First-principles data

DFT-HSE06 predicts that cubic perovskite SrVO$_{3}$ has a unit-cell volume of 55.94 Å³ and a number of atoms in the cell of 5. DFT-r2SCAN gives LiVH$_{2}$ in P4/mmm a volume of the unit cell of 36.80 Å³ and a number of formula units Z of 1. DFT-r2SCAN predicts that Li$_{2}$(BF$_{4}$)(BH$_{4}$) in P-4 has a unit cell volume of 128.4 Å³ and a number of formula units Z of 1. r2SCAN+rVV10 predicts that TiB in Pnma has a unit cell volume (8 atoms) of 84.36 Å³. r2SCAN+rVV10 gives PNO2F6 in C2/m a unit cell volume of 227.3 Å³, a number of atoms in the cell of 20 and a volume per atom of 11.36 Å³. DFT-r2SCAN gives CoPt$_{2}$Ge$_{4}$ in C2/m a unit cell volume of 223.7 Å³ and a number of atoms in the cell of 14. revTPSS predicts that TaPd$_{2}$Pt in P4/mmm has a conventional cell volume (Z = 1) of 60.76 Å³. DFT-r2SCAN predicts that Cs$_{2}$LiCoCl$_{6}$ in P-3m1 has a unit-cell volume (10 atoms) of 266.3 Å³. r2SCAN+U gives YTiO$_{3}$ in P-1 a conventional cell volume of 126.3 Å³ and a number of atoms in the cell of 10. DFT-r2SCAN predicts that Mg4IrPtIn2 in P-6m2 has a unit cell volume of 155.1 Å³ and a number of atoms in the cell of 8. DFT-r2SCAN gives Nb$_{2}$RuB$_{2}$ in P4/mnc a unit cell volume (Z = 4) of 237.0 Å³. MACE-MPA-0 (machine-learned potential) predicts that PtSbSe in P213 has a volume of the conventional unit cell of 258.4 Å³, a number of formula units Z of 4 and a volume per atom of 21.53 Å³.